Task: estimate the r²SCAN result for InPtHfLi (F-43m).
Answer: unit-cell volume (Z = 4) 270.9 Å³

Q: What does SevenNet-l3i5 (machine-learned potential) give for Mg<sub>2</sub>SiGeO<sub>6</sub> (Cm)?
A: The cell volume is 216.7 Å³ and the number of formula units Z is 2.

Q: What does r²SCAN give for La<sub>4</sub>ON<sub>2</sub> (R-3m)?
A: The conventional cell volume (hexagonal axes, 21 atoms) is 450.2 Å³.

Q: What does r²SCAN give for InS (indium monosulfide) (P6<sub>3</sub>/mmc)?
A: The volume of the conventional unit cell (8 atoms) is 220.1 Å³.

Task: estimate the r²SCAN result for Re<sub>2</sub>VTi (Fm-3m).
Answer: unit cell volume (16 atoms) 229.1 Å³ and volume per atom 14.32 Å³

Task: estimate the r²SCAN result for K2Os3O5Cl7 (C2/c).
Answer: unit-cell volume (Z = 4) 1399 Å³

Q: What does r²SCAN give for IrCo (P-6m2)?
A: The cell volume V is 25.78 Å³ and the number of atoms in the cell is 2.

Task: estimate the GGA-PBEsol result for Zn<sub>4</sub>CdS<sub>4</sub>Te (R3m).
Answer: cell volume (hexagonal axes) 657.6 Å³ and number of formula units Z 3

Task: estimate the MACE-MPA-0 (machine-learned potential) result for Sn<sub>2</sub>Ge<sub>3</sub>Se<sub>6</sub> (C2).
Answer: conventional cell volume 573.7 Å³ and number of formula units Z 2

Task: estimate the PET-OMat-S (machine-learned potential) result for Zn3CdSTe3 (R3m).
Answer: conventional cell volume (hexagonal axes, 24 atoms) 686.7 Å³

Q: What does SevenNet-0 (machine-learned potential) give for W<sub>2</sub>ThLaB<sub>8</sub> (Amm2)?
A: The volume of the unit cell (Z = 2) is 275.5 Å³.

Task: estimate the PET-OMat-S (machine-learned potential) result for PdCr<sub>3</sub>N (Pm-3m).
Answer: conventional cell volume 57.97 Å³ and number of atoms in the cell 5

Task: estimate the GGA-PBE result for LiGaS<sub>2</sub> (lithium thiogallate) (I-42d).
Answer: cell volume (Z = 4) 331.9 Å³

Task: estimate the r²SCAN result for CrTiZr<sub>2</sub>Hf<sub>4</sub>N<sub>4</sub> (Imm2).
Answer: conventional cell volume (Z = 2) 350.9 Å³ and volume per atom 14.62 Å³

Q: What does r²SCAN give for Ru<sub>7</sub>Sc<sub>4</sub>Si<sub>6</sub> (Im-3m)?
A: The unit cell volume is 510.0 Å³ and the number of atoms in the cell is 34.

Q: What does GGA-PBEsol give for AlZn<sub>4</sub>La<sub>6</sub>Si (I4/mmm)?
A: The cell volume is 602.1 Å³, the number of atoms in the cell is 24 and the volume per atom is 25.09 Å³.